Computed values

Within r2SCAN, SrPF (Cmcm) is found to have a width of hyperbolic range of 2.24 eV and a mean interband ε2 from 800 to 2500 nm of 5.6. Within r2SCAN, orthorhombic Ni4Cu3Ge (Pmma, no. 51) is found to have a width of hyperbolic range of 0.00 eV and a mean interband ε2 from 800 to 2500 nm of 45. tetragonal Ba2MgZn (P4/mmm, no. 123) was studied in r2SCAN, where its width of hyperbolic range equals 0.00 eV and its mean interband ε2 from 800 to 2500 nm equals 22. Within r2SCAN, monoclinic La3Pd8Zn3 (C2/m, no. 12) is found to have a width of hyperbolic range of 0.00 eV and a mean interband ε2 from 800 to 2500 nm of 35. Within r2SCAN, monoclinic CaRhZn11 (C2/m, no. 12) is found to have a width of hyperbolic range of 0.00 eV and a mean interband ε2 from 800 to 2500 nm of 60. Within r2SCAN, monoclinic Mg2Rh2Ga3 (C2/m, no. 12) is found to have a width of hyperbolic range of 0.00 eV and a mean interband ε2 from 800 to 2500 nm of 37. Within r2SCAN, tetragonal Li2Sc2IrPdSn2 (P-4m2, no. 115) is found to have a width of hyperbolic range of 0.00 eV and a mean interband ε2 from 800 to 2500 nm of 3.0. Within r2SCAN, Zr5Zn (Cmmm) is found to have a width of hyperbolic range of 0.00 eV and a mean interband ε2 from 800 to 2500 nm of 54. orthorhombic Sr4Cu3In (Pmm2, no. 25) was studied in r2SCAN, where its width of hyperbolic range equals 0.00 eV and its mean interband ε2 from 800 to 2500 nm equals 32. Within r2SCAN+rVV10, rhombohedral Ba4Pt2Cl (R-3m, no. 166) is found to have a width of hyperbolic range of 0.14 eV and a mean interband ε2 from 800 to 2500 nm of 16. orthorhombic Y2Cu5Ga5 (Pmmm, no. 47) was studied in r2SCAN, where its width of hyperbolic range equals 0.00 eV and its mean interband ε2 from 800 to 2500 nm equals 29. tetragonal Rb2IrBr2Cl4 (I4/mmm, no. 139) was studied in r2SCAN+rVV10, where its width of hyperbolic range equals 0.00 eV and its mean interband ε2 from 800 to 2500 nm equals 0.43.